Task: estimate the DFT-r2SCAN result for BeZnSn2As4 in I-4.
Answer: As c-axis RMS displacement at 298 K 0.090 angstrom and root mean square atomic displacement (As, ⊥ c, 298 K) 0.090 angstrom

Q: What does r2SCAN+U give for KCo(HCO$_2$)$_3$ in #15?
A: The rms displacement u$_{rms}$ of O along [100] at T = 298 K is 0.144 angstrom, the r.m.s. amplitude of vibration of oxygen parallel to the b axis at 298 K is 0.134 angstrom and the O c-axis RMS displacement at 298 K is 0.148 angstrom.

Q: What does DFT-r2SCAN give for monoclinic InNbO$_4$?
A: The rms displacement u$_{rms}$ of In along [100] at T = 298 K is 0.066 angstrom, the r.m.s. amplitude of vibration of indium parallel to the b axis at 298 K is 0.070 angstrom, the In c-axis RMS displacement at 298 K is 0.066 angstrom, the rms displacement u$_{rms}$ of Nb along [100] at T = 298 K is 0.064 angstrom, the r.m.s. amplitude of vibration of niobium parallel to the b axis at 298 K is 0.062 angstrom and the Nb c-axis RMS displacement at 298 K is 0.060 angstrom.

Q: What does r2SCAN+U give for trigonal Na2UBr6 in P-3m1?
A: The Na c-axis RMS displacement at 298 K is 0.226 angstrom, the root mean square atomic displacement (Na, ⊥ c, 298 K) is 0.182 angstrom, the U c-axis RMS displacement at 298 K is 0.141 angstrom, the root mean square atomic displacement (U, ⊥ c, 298 K) is 0.135 angstrom, the Br c-axis RMS displacement at 298 K is 0.188 angstrom and the root mean square atomic displacement (Br, ⊥ c, 298 K) is 0.183 angstrom.

Task: estimate the DFT-r2SCAN result for Sr$_2$AgF$_6$ in #64.
Answer: rms displacement u$_{rms}$ of F along [100] at T = 298 K 0.122 angstrom, r.m.s. amplitude of vibration of fluorine parallel to the b axis at 298 K 0.119 angstrom and F c-axis RMS displacement at 298 K 0.119 angstrom

Q: What does r2SCAN+rVV10 give for defect chalcopyrite HgGa2Te4 in I-4?
A: The Hg c-axis RMS displacement at 298 K is 0.153 angstrom, the root mean square atomic displacement (Hg, ⊥ c, 298 K) is 0.146 angstrom, the Ga c-axis RMS displacement at 298 K is 0.115 angstrom, the root mean square atomic displacement (Ga, ⊥ c, 298 K) is 0.124 angstrom, the Te c-axis RMS displacement at 298 K is 0.116 angstrom and the root mean square atomic displacement (Te, ⊥ c, 298 K) is 0.119 angstrom.

Q: What does r2SCAN+rVV10 give for CdI2-type SnSe$_2$?
A: The Sn c-axis RMS displacement at 298 K is 0.161 angstrom, the root mean square atomic displacement (Sn, ⊥ c, 298 K) is 0.089 angstrom, the Se c-axis RMS displacement at 298 K is 0.139 angstrom and the root mean square atomic displacement (Se, ⊥ c, 298 K) is 0.104 angstrom.

Task: estimate the DFT-r2SCAN result for enargite-type Cu$_3$PSe$_4$.
Answer: rms displacement u$_{rms}$ of Se along [100] at T = 298 K 0.100 angstrom, r.m.s. amplitude of vibration of selenium parallel to the b axis at 298 K 0.099 angstrom and Se c-axis RMS displacement at 298 K 0.094 angstrom

Q: What does DFT-r2SCAN give for Sc$_3$O$_2$F$_5$ in #62?
A: The rms displacement u$_{rms}$ of Sc along [100] at T = 298 K is 0.061 angstrom, the r.m.s. amplitude of vibration of scandium parallel to the b axis at 298 K is 0.072 angstrom, the Sc c-axis RMS displacement at 298 K is 0.063 angstrom, the rms displacement u$_{rms}$ of O along [100] at T = 298 K is 0.065 angstrom, the r.m.s. amplitude of vibration of oxygen parallel to the b axis at 298 K is 0.073 angstrom and the O c-axis RMS displacement at 298 K is 0.072 angstrom.

Q: What does DFT-r2SCAN give for NASICON-type KSn$_2$(PO$_4$)$_3$?
A: The K c-axis RMS displacement at 298 K is 0.088 angstrom, the root mean square atomic displacement (K, ⊥ c, 298 K) is 0.200 angstrom, the Sn c-axis RMS displacement at 298 K is 0.059 angstrom, the root mean square atomic displacement (Sn, ⊥ c, 298 K) is 0.066 angstrom, the P c-axis RMS displacement at 298 K is 0.067 angstrom and the root mean square atomic displacement (P, ⊥ c, 298 K) is 0.068 angstrom.

Q: What does DFT-r2SCAN give for KV$_2$SbO$_8$ in #62?
A: The rms displacement u$_{rms}$ of K along [100] at T = 298 K is 0.157 angstrom, the r.m.s. amplitude of vibration of potassium parallel to the b axis at 298 K is 0.177 angstrom, the K c-axis RMS displacement at 298 K is 0.142 angstrom, the rms displacement u$_{rms}$ of V along [100] at T = 298 K is 0.085 angstrom, the r.m.s. amplitude of vibration of vanadium parallel to the b axis at 298 K is 0.081 angstrom and the V c-axis RMS displacement at 298 K is 0.086 angstrom.

Task: estimate the r2SCAN+rVV10 result for AuAlTe in C2/m.
Answer: rms displacement u$_{rms}$ of Au along [100] at T = 298 K 0.097 angstrom, r.m.s. amplitude of vibration of gold parallel to the b axis at 298 K 0.100 angstrom, Au c-axis RMS displacement at 298 K 0.147 angstrom, rms displacement u$_{rms}$ of Al along [100] at T = 298 K 0.093 angstrom, r.m.s. amplitude of vibration of aluminum parallel to the b axis at 298 K 0.095 angstrom and Al c-axis RMS displacement at 298 K 0.145 angstrom

Task: estimate the DFT-r2SCAN result for Sr$_4$LaO(BO$_3$)$_3$ in #8.
Answer: rms displacement u$_{rms}$ of Sr along [100] at T = 298 K 0.095 angstrom, r.m.s. amplitude of vibration of strontium parallel to the b axis at 298 K 0.114 angstrom, Sr c-axis RMS displacement at 298 K 0.091 angstrom, rms displacement u$_{rms}$ of La along [100] at T = 298 K 0.082 angstrom, r.m.s. amplitude of vibration of lanthanum parallel to the b axis at 298 K 0.112 angstrom and La c-axis RMS displacement at 298 K 0.073 angstrom

Task: estimate the DFT-r2SCAN result for KHoMo$_2$O$_8$ in #60.
Answer: rms displacement u$_{rms}$ of K along [100] at T = 298 K 0.169 angstrom, r.m.s. amplitude of vibration of potassium parallel to the b axis at 298 K 0.131 angstrom, K c-axis RMS displacement at 298 K 0.133 angstrom, rms displacement u$_{rms}$ of Ho along [100] at T = 298 K 0.082 angstrom, r.m.s. amplitude of vibration of holmium parallel to the b axis at 298 K 0.100 angstrom and Ho c-axis RMS displacement at 298 K 0.086 angstrom

Q: What does DFT-r2SCAN give for LiCaAlN2 in P21/c?
A: The rms displacement u$_{rms}$ of Li along [100] at T = 298 K is 0.090 angstrom, the r.m.s. amplitude of vibration of lithium parallel to the b axis at 298 K is 0.111 angstrom, the Li c-axis RMS displacement at 298 K is 0.091 angstrom, the rms displacement u$_{rms}$ of Ca along [100] at T = 298 K is 0.077 angstrom, the r.m.s. amplitude of vibration of calcium parallel to the b axis at 298 K is 0.073 angstrom and the Ca c-axis RMS displacement at 298 K is 0.069 angstrom.

Q: What does DFT-r2SCAN give for Dy$_2$Fe$_2$Si$_2$C in #12?
A: The rms displacement u$_{rms}$ of Si along [100] at T = 298 K is 0.074 angstrom, the r.m.s. amplitude of vibration of silicon parallel to the b axis at 298 K is 0.064 angstrom, the Si c-axis RMS displacement at 298 K is 0.070 angstrom, the rms displacement u$_{rms}$ of C along [100] at T = 298 K is 0.066 angstrom, the r.m.s. amplitude of vibration of carbon parallel to the b axis at 298 K is 0.072 angstrom and the C c-axis RMS displacement at 298 K is 0.077 angstrom.

Q: What does DFT-r2SCAN give for La$_2$Te$_4$O$_{11}$ in #15?
A: The rms displacement u$_{rms}$ of La along [100] at T = 298 K is 0.076 angstrom, the r.m.s. amplitude of vibration of lanthanum parallel to the b axis at 298 K is 0.089 angstrom, the La c-axis RMS displacement at 298 K is 0.094 angstrom, the rms displacement u$_{rms}$ of Te along [100] at T = 298 K is 0.095 angstrom, the r.m.s. amplitude of vibration of tellurium parallel to the b axis at 298 K is 0.093 angstrom and the Te c-axis RMS displacement at 298 K is 0.093 angstrom.